Simulation summary

## CrB-type NiB
GGA-PBE results
unit cell volume (8 atoms): 64.73 Å³
volume per atom: 8.091 Å³

## Sb<sub>4</sub>SeS<sub>3</sub>Te<sub>2</sub> (space group Pm, #6)
LDA results
unit cell volume (10 atoms): 263.4 Å³
volume per atom: 26.34 Å³

## Ag<sub>15</sub>InAl<sub>16</sub>Se<sub>24</sub>S<sub>8</sub> (space group P1, #1)
r2SCANh results
unit cell volume (64 atoms): 1526 Å³

## RhThTe (space group P4/nmm, #129)
r2SCAN+rVV10 results
unit cell volume (6 atoms): 153.1 Å³

## CaGe<sub>4</sub>O<sub>9</sub> (space group C2, #5)
HSE06 results
unit cell volume: 340.2 Å³
number of atoms in the cell: 28

## LiBaGaBi<sub>2</sub> (space group I-4m2, #119)
GGA-PBEsol results
unit cell volume: 290.5 Å³
number of atoms in the cell: 10

## ScO<sub>2</sub> (space group P-1, #2)
r2SCAN+D3(BJ) results
unit cell volume: 97.52 Å³
number of formula units Z: 3

## Cd<sub>4</sub>Zn<sub>2</sub>STe<sub>5</sub> (space group P3m1, #156)
PBE0-1/3 results
unit cell volume: 374.7 Å³
number of formula units Z: 1

## HfNCl (space group Pmmn, #59)
optB88-vdW results
unit cell volume (6 atoms): 113.3 Å³

## Pb<sub>2</sub>CdSnS<sub>4</sub> (space group Imm2, #44)
PET-MAD-S 1.6 (machine-learned potential) results
unit cell volume (Z = 4): 792.7 Å³

## InGa<sub>4</sub>PAs<sub>4</sub> (space group Cm, #8)
HSE06 results
unit cell volume: 468.6 Å³
number of formula units Z: 2
volume per atom: 23.43 Å³

## Cs<sub>2</sub>OsO<sub>2</sub>Cl<sub>4</sub> (space group C2/m, #12)
r²SCAN results
unit cell volume (18 atoms): 490.7 Å³

## CdMgSSe (space group P-4m2, #115)
GGA-PBEsol results
unit cell volume: 202.2 Å³
number of atoms in the cell: 8

## Ba<sub>5</sub>(BO<sub>3</sub>)<sub>3</sub>F (space group Pnma, #62)
r2SCAN+rVV10 results
unit cell volume: 1143 Å³
number of formula units Z: 4

## Fe<sub>5</sub>Pt<sub>3</sub>Ni<sub>2</sub> (space group P4/mmm, #123)
SevenNet-0 (machine-learned potential) results
unit cell volume (10 atoms): 128.7 Å³

## Cs<sub>3</sub>Al<sub>2</sub>GaBi<sub>3</sub>H<sub>3</sub> (space group R3, #146)
SevenNet-l3i5 (machine-learned potential) results
unit cell volume (hexagonal axes): 1152 Å³
number of formula units Z: 3